Calculated properties

- Ti6GaGe in P-6m2: DFT (r2SCAN) formation energy relative to the convex hull 28 meV per atom, cohesion energy 4.75 eV/atom, density of states at the Fermi level 0.56 per eV per atom, bare Sommerfeld coefficient 10.56 mJ/(mol K²), mass density 5.56 g/cc
- MgHf2Pt3 in Imma: DFT (r2SCAN) formation energy relative to the convex hull 78 meV per atom, cohesion energy 6.29 eV/atom, density of states at the Fermi level 0.53 per eV per atom, bare Sommerfeld coefficient 7.50 mJ/(mol K²), mass density 14.91 g/cc, formation energy E<sub>f</sub> calculated with spin–orbit coupling (SOC) -1.021 eV/atom
- BaBe2N2 in I4/mcm: DFT (r2SCAN) lattice vibrational entropy at 50 K 7.5 J/(mol K), lattice vibrational entropy at 100 K 25.0 J/(mol K), lattice vibrational entropy at 200 K 57.0 J/(mol K), lattice vibrational entropy at 298 K 84.5 J/(mol K), lattice vibrational entropy at 600 K 151.5 J/(mol K), lattice vibrational entropy at 1000 K 209.5 J/(mol K)
- tetragonal Cu<sub>2</sub>NiMn in I-4m2, #119: DFT (r2SCAN) formation energy relative to the convex hull 65 meV per atom, cohesion energy 4.00 eV/atom, density of states at the Fermi level 0.36 per eV per atom, bare Sommerfeld coefficient 3.40 mJ/(mol K²), mass density 8.47 g/cc
- rhombohedral NbBSe in R-3m, #166, under uniaxial strain of +0.75% in the [1-100] direction: PBEsol+DMFT γ<sub>el</sub> 1.818 mJ/(mol K²)
- orthorhombic Pt<sub>5</sub>Rh in Cmmm, #65: PBEsol+DMFT γ<sub>el</sub> 33.024 mJ/(mol K²)
- alpha-IrNa<sub>2</sub>O<sub>3</sub>: DFT (r2SCAN) formation energy relative to the convex hull 8 meV per atom, cohesion energy 4.34 eV/atom, density of states at the Fermi level 0.11 per eV per atom, bare Sommerfeld coefficient 1.56 mJ/(mol K²), mass density 7.03 g/cc, formation energy E<sub>f</sub> calculated with spin–orbit coupling (SOC) -1.398 eV/atom
- monoclinic SnNbHf<sub>2</sub>S<sub>8</sub> in P2/m, #10: PBEsol+DMFT γ<sub>el</sub> 9.94 mJ/(mol K²)
- monoclinic CoLi<sub>2</sub>Cl<sub>4</sub> in P2/m, #10: r²SCAN+U heat capacity C<sub>v</sub> at 50 K 37.8 J/(mol K), heat capacity C<sub>v</sub> at 100 K 100.8 J/(mol K), heat capacity C<sub>v</sub> at 200 K 149.1 J/(mol K), heat capacity C<sub>v</sub> at 298 K 162.4 J/(mol K), heat capacity C<sub>v</sub> at 600 K 171.5 J/(mol K), heat capacity C<sub>v</sub> at 1000 K 173.6 J/(mol K)
- rhombohedral ScF<sub>3</sub> in R-3c, #167: DFT (r2SCAN) lattice vibrational entropy at 50 K 8.4 J/(mol K), lattice vibrational entropy at 100 K 29.2 J/(mol K), lattice vibrational entropy at 200 K 69.2 J/(mol K), lattice vibrational entropy at 298 K 100.0 J/(mol K), lattice vibrational entropy at 600 K 163.2 J/(mol K), lattice vibrational entropy at 1000 K 212.4 J/(mol K) [measured: ScF3 (Pm-3m): standard entropy = 92 J/(mol K) (298 K)]
- monoclinic CuNi<sub>8</sub>Co<sub>4</sub> in C2/m, #12: DFT (r2SCAN) formation energy relative to the convex hull 39 meV per atom, cohesion energy 4.59 eV/atom, density of states at the Fermi level 0.89 per eV per atom, bare Sommerfeld coefficient 27.3 mJ/(mol K²), mass density 9.18 g/cc
- tetragonal ordered Cd<sub>0.5</sub>Zn<sub>0.5</sub>S in P-4m2, #115: DFT (r2SCAN) heat capacity C<sub>v</sub> at 50 K 14.8 J/(mol K), heat capacity C<sub>v</sub> at 100 K 28.0 J/(mol K), heat capacity C<sub>v</sub> at 200 K 41.4 J/(mol K), heat capacity C<sub>v</sub> at 298 K 45.8 J/(mol K), heat capacity C<sub>v</sub> at 600 K 48.8 J/(mol K), heat capacity C<sub>v</sub> at 1000 K 49.4 J/(mol K)
- trigonal Ga<sub>2</sub>ZnSc<sub>3</sub> in P-3m1, #164: DFT (r2SCAN) formation energy relative to the convex hull 22 meV per atom, cohesion energy 3.79 eV/atom, density of states at the Fermi level 0.52 per eV per atom, bare Sommerfeld coefficient 7.44 mJ/(mol K²), mass density 5.08 g/cc
- Fe5B6 in Cmmm: DFT (r2SCAN) formation energy relative to the convex hull 54 meV per atom, cohesion energy 5.68 eV/atom, density of states at the Fermi level 0.47 per eV per atom, bare Sommerfeld coefficient 12.2 mJ/(mol K²), mass density 6.60 g/cc
- beta-SrCN<sub>2</sub> in R-3m, #166: PET-OMAD-S (machine-learned potential) lowest optical-branch frequency at the BZ center (negative for an imaginary mode) 204.5 cm⁻¹, isotropically averaged linear thermal expansion coefficient (TEC) at 300 K 10.33 ppm/°C, basal-plane linear expansion coefficient α<sub>⊥</sub> at 300 K 17.55 ppm/°C, linear expansion coefficient α<sub>∥c</sub> at 300 K -4.106 ppm/°C, Grüneisen constant γ at 300 K 1.020, isobaric heat capacity C<sub>p</sub> at T = 300 K 71.32 J/(mol K)
- orthorhombic Ir<sub>3</sub>W<sub>2</sub>B<sub>5</sub> in Imm2, #44: DFT (r2SCAN) formation energy relative to the convex hull 0.0 meV per atom, cohesion energy 7.20 eV/atom, density of states at the Fermi level 0.27 per eV per atom, bare Sommerfeld coefficient 6.3 mJ/(mol K²), mass density 15.59 g/cc, formation energy E<sub>f</sub> calculated with spin–orbit coupling (SOC) -0.362 eV/atom
- orthorhombic W<sub>2</sub>TaN<sub>5</sub> in Pbca, #61: PET-MAD, harmonic, on a structure that the potential relaxed and DFT didn't upper edge divided by lower edge of the lowest-frequency gap in the phonon spectrum computed with a machine-learning force field (1 without a gap) 1.06, vibrational zero-point energy calculated with a machine learning force field 83.0 meV per atom, vibrational contribution to the entropy at T = 298 K (ML potential) 128.0 J/(mol K)
- cubic CuCoIrW in F-43m, #216, under an applied pressure of 6 GPa: PBEsol+DMFT γ<sub>el</sub> 19.276 mJ/(mol K²)
- tetragonal AlCu<sub>2</sub>Sc<sub>2</sub> in P4/mbm, #127: DFT (r2SCAN) formation energy relative to the convex hull 22 meV per atom, cohesion energy 4.27 eV/atom, density of states at the Fermi level 0.73 per eV per atom, bare Sommerfeld coefficient 8.55 mJ/(mol K²), mass density 4.78 g/cc
- tetragonal Ga<sub>4</sub>Mg<sub>4</sub>Sr<sub>5</sub> in I4/m, #87: DFT (r2SCAN) formation energy relative to the convex hull 43 meV per atom, cohesion energy 2.41 eV/atom, density of states at the Fermi level 0.67 per eV per atom, bare Sommerfeld coefficient 20.5 mJ/(mol K²), mass density 3.58 g/cc
- orthorhombic SnIn<sub>3</sub>La<sub>8</sub> in Pmmn, #59: DFT (r2SCAN) formation energy relative to the convex hull 2 meV per atom, cohesion energy 4.05 eV/atom, density of states at the Fermi level 0.74 per eV per atom, bare Sommerfeld coefficient 20.9 mJ/(mol K²), mass density 6.59 g/cc, formation energy E<sub>f</sub> calculated with spin–orbit coupling (SOC) -0.561 eV/atom
- cubic Cu<sub>2</sub>Pd<sub>6</sub>La<sub>3</sub> in Im-3m, #229: DFT (r2SCAN) formation energy relative to the convex hull 54 meV per atom, cohesion energy 4.68 eV/atom, density of states at the Fermi level 0.28 per eV per atom, bare Sommerfeld coefficient 7.3 mJ/(mol K²), mass density 8.91 g/cc
- CuPt-type In<sub>0.5</sub>Ga<sub>0.5</sub>As: r²SCAN+rVV10 heat capacity C<sub>v</sub> at 50 K 16.2 J/(mol K), heat capacity C<sub>v</sub> at 100 K 31.8 J/(mol K), heat capacity C<sub>v</sub> at 200 K 43.8 J/(mol K), heat capacity C<sub>v</sub> at 298 K 47.0 J/(mol K), heat capacity C<sub>v</sub> at 600 K 49.2 J/(mol K), heat capacity C<sub>v</sub> at 1000 K 49.6 J/(mol K)
- IrPd2Ga8 in C2/m: DFT (r2SCAN) formation energy relative to the convex hull 63 meV per atom, cohesion energy 3.80 eV/atom, density of states at the Fermi level 0.31 per eV per atom, bare Sommerfeld coefficient 8.1 mJ/(mol K²), mass density 8.86 g/cc, formation energy E<sub>f</sub> calculated with spin–orbit coupling (SOC) -0.335 eV/atom